Task: estimate the DFT (PBEsol) result for the MgAl3(10-17) surface in #166.
Answer: electron work function 3.88 eV

Task: estimate the DFT (r2SCAN) result for the (023) surface of La13Ga2 in P-1.
Answer: electron work function 3.03 eV